According to r2SCAN with HSE06 band edges, a Zr5Si3 contact on Si(110), with Pd segregated at the interface (remark: this method failed its lab check) has a Schottky barrier to the conduction band of 0.62 eV and a Schottky barrier to the valence band of 0.50 eV.
At the r²SCAN level, Sc6Pd5Ag (Immm) shows an intraband plasma frequency of 5.78 eV, a r.m.s. Fermi speed of 6.03 ×10⁵ m/s, a ρ·λ of 9.26 ×10⁻¹⁶ Ω m², a lowest Drude plasma frequency of 5.51 eV, an ωp,max of 6.02 eV and a ρλ product along the best axis of 8.65 ×10⁻¹⁶ Ω m².
According to HSE, a sodium-site vacancy (VNa) in Ba4NaO12Sb3 (Im-3m) (remark: further charges may be stable) has a trap level Et − Ev (+/0) of 0.07 eV, a donor ionization energy (+/0) of 3.51 eV, an acceptor ionization energy (0/-) of 0.43 eV and a trap depth Ec − Et (0/-) of 3.15 eV.
According to HSE, tellurium disulfide (TeS2) (R-3m) has a calculated band gap Eg of 0.78 eV.
At the r²SCAN level, Pt2SnSb3 (Pm) shows a ħω_p (intraband, unscreened) of 3.83 eV, a lowest of the three principal unscreened plasma energies of 2.50 eV, a lowest volume plasmon energy Ep of 16.64 eV, a solar absorptance of an opaque sample of 46 %, a VLT (10 nm film) of 17 % and a width of the hyperbolic region of 0.00 eV.
At the HSE level, NH4CH2NS2 (Pca21) shows a calculated direct gap Eg^dir of 3.74 eV and a bandgap calculated with spin–orbit coupling (SOC) of 3.70 eV.
According to r2SCAN with HSE06 band edges, a ZrSi2 contact on Si(110), with Ca segregated at the interface (remark: this method failed its lab check) has a Schottky barrier to the conduction band of 0.56 eV and a Schottky barrier to the valence band of 0.56 eV.
At the HSE level, F7IrK3 (Cm) shows a calculated direct gap Eg^dir of 2.27 eV.
According to r²SCAN, Ba 3d in BaPdSn3 (I4mm) (reference: barium, in space group 229) has a binding energy below the Fermi energy of 780.13 eV, a BE shift of -0.37 eV, an initial-state contribution to the binding energy shift of -0.90 eV and a final-state part of the XPS binding energy shift of 0.53 eV.
According to r2SCAN with spin–orbit coupling, Br6PbRb4 (R-3c) has a VB spin splitting of 0.00 meV, a k-linear spin-splitting coefficient of the valence band of 0.00 eV Å, a spin-splitting energy ΔE (CB) of 0.00 meV and a conduction band spin splitting parameter αc of 0.00 eV Å.
At the MS1 level, Au3Mn5 (P4/mmm) (remark: not the ground state) shows a magnetization M of 2.36 μ_B/atom.
At the r²SCAN level, Pb substituting for Zn (site 1 of 2) in beta-ZnP2 (P21/c) (1 in 16) shows a unit-cell parameter a of 8.858 Å, a b-axis lattice constant of 7.270 Å, a unit-cell parameter c of 7.657 Å, an average distance from the dopant site to its 4 nearest neighbors of 2.695 Å and a relative variation of the volume per atom of 2.192 %.
At the rVV10 level, carbon dioxide-III shows an electron effective mass of 0.71 m_e.
At the r²SCAN level, Bi2CoTi4 (I4/mcm) shows a dν/dP of the highest-wavenumber mode of 5.0 cm-1/GPa, a mode Grüneisen parameter γ of the highest optical phonon of 1.22, a lowest Grüneisen parameter among modes from 50 cm-1 upward of 0.8 and a bulk modulus of 85 GPa.
At the r²SCAN level, Be3N4W (Pmn2_1) shows an electron effective mass of 1.40 m_e.
At the r2SCAN+rVV10 level, C7H12O4 (C2) shows a number of electrons in occupied 2p states per C atom of 2.7, a C 2p-band center vs. VBM (occupied states) of -4.65 eV, a number of electrons in occupied 1s states per H atom of 0.6, a H 1s-band center vs. VBM (occupied states) of -4.67 eV, a number of electrons in occupied 2p states per O atom of 4.6 and an O 2p-band center vs. VBM (occupied states) of -3.79 eV.